formula & symmetry & case & method & remark & result & measured \\
\hline
C$_{12}$H$_{12}$N$_6$O$_2$ & P2$_1$/c & - & HSE06 & - & theoretical least direct gap 3.90 eV; theoretical band gap with spin-orbit coupling 3.90 eV & - \\
VSrRbBr$_6$ & P$\bar{3}$1c & - & r²SCAN+SOC & - & spin magnetisation 0.07 T & - \\
RuSe2 & Pa-3 & (001) surface, 6.0 Å film & HSE06@PBE & - & theoretical band gap 1.34 eV & bulk RuSe2 (Pa-3): optical gap = 1.0 eV (300 K, direct) \\
Au$_5$Pt & C2/m & at 12 GPa & PBEsol & - & lowest optical phonon at the zone centre (negative if imaginary) 72.09 cm⁻¹ & - \\
Mg$_2$Sr & Imma & - & r²SCAN & - & permittivity at 633 nm (ε1) -14; permittivity at 633 nm (ε2) 7.7 & - \\
D022 VAl3 & I4/mmm & +3.6% shear strain between [100] and [001] & r²SCAN+rVV10 & - & reflectance at 589 nm 53.83 %; refractive index at 589 nm 5.272; extinction coefficient at 589 nm 2.517; refractive index at 193 nm 1.101; extinction coefficient at 193 nm 3.292 & - \\
catangasite (CTGS) & - & - & HSE06 & - & theoretical least direct gap 5.99 eV & - \\
NaBaBS3 & C2/m & - & r²SCAN & - & theoretical band gap 2.60 eV & - \\
Bi$_2$Ag$_2$La(103) & P4/nmm & - & r²SCAN+rVV10 & perhaps lowered by a distortion & surface energy 0.52 J/m2 & - \\
ZnInGaO4 & R3m & interstitial Li, in the growth that favours it most & r²SCAN with HSE06 band edges & - & formation energy with Fermi level in mid gap -0.19 eV & - \\
WV & Fd$\bar{3}$m & - & r²SCAN & - & lattice constant a 6.155 Å; density 13.38 g/cm³; mean distance to the nearest neighbour 2.665 Å & - \\
BaSi$_3$ & P6$_3$/mmc & - & r²SCAN & - & electrons per atom (filled shells, Ba 5p) 5.9; band centre from the Fermi level (filled shells, Ba 5p) -13.82 eV; electrons per atom (filled shells, Si 3p) 2.9; band centre from the Fermi level (filled shells, Si 3p) -3.88 eV & - \\
SnCrSe$_3$ & P2$_1$/m & - & r²SCAN+rVV10 & without LO-TO splitting & top optical phonon 263 cm-1 & - \\
Ca3Ti2O7 & Cmcm & - & r²SCAN & - & field gradient Vzz (Ti) -1.43 ×10²¹ V/m²; field gradient's asymmetry (Ti) 0.97; quadrupole coupling size (Ti) 8.55 MHz; highest NQR line (Ti) 1.65 MHz & - \\
C15 Cr$_2$Nb & Fd$\bar{3}$m & - & rev-vdW-DF2 & - & density of states within about 0.4 eV of the Fermi level 1.167 states/eV per atom & - \\
Ba2CuF6 & I4/mmm & - & r²SCAN & - & energy above hull 12 meV/atom; cohesive energy 4.89 eV/atom; density 5.60 g/cm³ & - \\
Al$_2$PdF$_5$ & P4/mmm & on the lattice of PdTl2F5 & OFR2 & - & density of states within about 0.2 eV of the Fermi level 0.066 states/eV per atom & - \\
FeLi$_2$F$_6$ & P4$_2$/mnm & - & r²SCAN & - & net moment 0.00 μB/atom & - \\
Rh$_2$Ni & Immm & - & r²SCAN & - & colour CIELAB (L*) 90; colour CIELAB (a*) 0.00; colour CIELAB (b*) 4; colour CIELAB (C*) 4 & - \\
WP4O12 & C2/c & - & r²SCAN+U shifted to the HSE06 gap & - & theoretical onset above band gap 1.53 eV; onset of direct absorption at 10 per μm 4.80 eV; direct absorption at 589 nm 0.00 per μm; efficiency of an ideal solar cell 0.5 μm thick by direct absorption 1.5 % & - \\
CdSbP & C2 & - & HSE06 & - & theoretical band gap 0.71 eV & - \\
MgSe (magnesium selenide) & R3m & - & r²SCAN+rVV10 and r²SCAN & - & strongest Raman line 271 cm-1; strongest Raman line percent of area 38; strongest Raman line efficiency 16 ×10⁻⁹ per cm per sr; total Raman efficiency 43 ×10⁻⁹ per cm per sr; mean electronic permittivity 4.24 & MgSe (rock-salt, Fm-3m): electronic permittivity = 5.95 \\
NpMn$_2$Na$_3$Se$_6$ & C2/m & - & r²SCAN & - & cohesive energy 3.72 eV/atom; density 5.27 g/cm³; formation energy with spin-orbit coupling -1.278 eV/atom & - \\
MnN & I4/mmm & +2% biaxial strain in the (001) plane, other dimensions held & HSE06 & - & theoretical band gap 0.00 eV & - \\
ZrNiBr$_6$ & P$\bar{3}$1m & - & r²SCAN+U+rVV10 shifted to the HSE06 gap & - & refractive index at 589 nm (across c) 2.10; refractive index at 589 nm (along c) 2.25 & - \\
SnP2O6 & C2/c & - & r²SCAN & - & mean Bader charge (Sn) 1.63 e; mean Bader charge (P) 3.87 e; mean Bader charge (O) -1.56 e & - \\
Ga$_2$AgMgCa & I$\bar{4}$m2 & - & r²SCAN & - & wavelength (dip in reflectance) 640 nm; reflectance (dip in reflectance) 55 % & - \\
PdH contact on ZnO (000$\bar{1}$) & - & - & r²SCAN & - & interface energy 0.56 J/m² & - \\
TlSrFeCl5 & C2/c & - & r²SCAN+U+rVV10 & - & energy above hull 101 meV/atom; density 3.55 g/cm³; formation energy with spin-orbit coupling -1.715 eV/atom & - \\
Al$_2$Cu$_5$Ca$_2$ & P4/mmm & - & r²SCAN & doubtful & density of states within about 0.2 eV of the Fermi level 0.475 states/eV per atom & - \\
antipolar orthorhombic zirconia & - & holes & HSE06+SOC & - & Seebeck coefficient at 300 K (doping 1e+18 per cm³) 679 μV/K; Seebeck coefficient at 300 K (doping 1e+19 per cm³) 481 μV/K; Seebeck coefficient at 300 K (doping 1e+20 per cm³) 285 μV/K; Seebeck coefficient at 300 K (doping 1e+21 per cm³) 98 μV/K & - \\
Ga$_{10}$PdLa$_2$ & I4/mmm & - & r²SCAN & - & reflectance (450 nm) 61 %; reflectance (550 nm) 60 %; reflectance (633 nm) 63 %; reflectance (650 nm) 63 % & - \\